Ta2BaNa2O7 in I4/mmm, tetragonal / r2SCAN meta-GGA / magnetic moment per atom: 0.00 μB per atom
YSbS in P4/nmm, tetragonal / r2SCAN meta-GGA / DOS at E_F with SOC: 0.07 per eV per atom
F-43m ZnSe(110) on Fd-3m Ge(110), fit 2 / r²SCAN+rVV10 / work of separation W_sep: 1.07 J m⁻² / closest approach of atoms across the junction: 2.39 Å / dipole at the interface: 0.03 eV
Zn3MgTe4 in P-4m2, tetragonal / r2SCAN meta-GGA / volume: 29.8 Å³ per atom
HfCuAgSe3 in Cmcm, orthorhombic / HSE06 hybrid DFT (remark: doubtful) / electron band mass: 0.30 m₀
Ca2MgWO6 in P21/c, at 300 K / r2SCAN meta-GGA / lattice thermal conductivity κ_L of an individual 100 nm crystallite along the a axis: 3.7 W m⁻¹ K⁻¹ / single-grain lattice thermal conductivity κ_l (b axis, 100 nm grain): 3.4 W m⁻¹ K⁻¹ / c-axis lattice thermal conductivity of a single 100 nm grain: 3.8 W m⁻¹ K⁻¹
Rb2LiSb in Cmcm / r²SCAN+rVV10 shifted to the HSE06 gap / static refractive index n(0): 2.45 / optical permittivity ε_opt: 6.01 / refractive index n (λ = 589 nm): 3.14 / Δn (long-wavelength limit): 0.061 / birefringence (λ = 589 nm): 0.088 / threshold energy for direct absorption of 1 per micrometer: 1.65 eV
FeMnTa8P2 in P4/m, tetragonal, (2+2) SL / PBEsol+DMFT / maximum long-time d-shell magnetic moment in the paramagnetic phase: 0.522 μB / maximum equal-time d-shell moment: 1.994 μB / quasiparticle mass renormalization: 1.164
YTa2Ge2 in I4/mmm / r2SCAN meta-GGA / C11: 173 GPa / C12: 155 GPa / C13: 83.0 GPa / C33: 269 GPa / C44: 86.5 GPa / C66: 112 GPa
WO2F2 in Cmcm / DFT-LDA / calculated band gap: 2.58 eV
InAg2Mg3 in P4/mmm, tetragonal / r2SCAN meta-GGA / formation enthalpy: -0.18 eV/atom
RuNiHf2Sb2 in I-42d, tetragonal / HSE06 hybrid DFT / calculated band gap: 0.76 eV
CsGeTaS5 in P-1, triclinic / r²SCAN+rVV10 / incompressibility: 23 GPa
Ir4Mg4La3 in Immm, orthorhombic / r2SCAN meta-GGA / reflectance at 450 nm: 55 % / reflectance at 550 nm: 58 % / reflectance at 633 nm: 60 % / reflectance at 650 nm: 60 %
Zn3Sc2Ge3 in Pmmm, orthorhombic / r2SCAN meta-GGA / incompressibility: 88 GPa
IrRhBaSi2 in I-4m2, tetragonal / r2SCAN meta-GGA / Bader partial charge averaged over Ba sites: 1.30 e / Bader partial charge averaged over Rh sites: -0.90 e / Bader partial charge averaged over Ir sites: -1.67 e / Bader partial charge averaged over Si sites: 0.64 e
Sn4RuLi in I4/mcm, tetragonal / r2SCAN meta-GGA / total e–ph coupling constant: 0.46 / share of the total EPC constant due to the three lowest-frequency phonon branches: 10 % / critical temperature for superconductivity: 0.62 K / anisotropic T_c: 0.71 K / Tc (McMillan): 0.70 K / Allen–Dynes T_c: 0.71 K
NiTh2B10 in Pbam, orthorhombic, (100) slab, terminated by half a layer of ThB2, with B beneath / r2SCAN meta-GGA / workfunction: 4.37 eV
CdCu3K2F12 in R-3m, rhombohedral / r2SCAN meta-GGA / electric field gradient V_zz at K: -0.39 ×10²¹ V/m² / η of the EFG at K: 0.85 / magnitude of the K quadrupole coupling constant: 0.563 MHz / highest ν_NQR(K): 0.313 MHz / electric field gradient V_zz at Cu: -9.41 ×10²¹ V/m² / η of the EFG at Cu: 0.08
Sn4Co2La3 in C2/m, monoclinic / r2SCAN meta-GGA / g(E_F): 0.51 per eV per atom
double perovskite TaAlSr2O6, (100) slab, Sr2O2-terminated, with AlTaO4 beneath, from the bulk band edges / HSE06 hybrid DFT / E_vac − E_VBM: 4.83 eV
Sn2AgGeAs4 in I-42m, tetragonal / r²SCAN+rVV10 / g(E_F): 0.28 per eV per atom
anti-ThCr2Si2-type BiGd2O2, (001) slab, Gd-terminated, with 2 O beneath / r2SCAN meta-GGA / workfunction: 3.97 eV
FeMn5MgO12 in P1, triclinic / r²SCAN+U+rVV10 / effective mass of electrons in the layer plane: 1.4 m₀ / DOS effective mass m_d* of the conduction band: 1.6 m₀ / conduction-band effective DOS at room temperature: 5.2e+19 per cm³ / ΔE to next CB (same spin): 0.12 eV / energy distance to the bottom of the conduction band of opposite spin: 0.98 eV / hole eff. mass: 45 m₀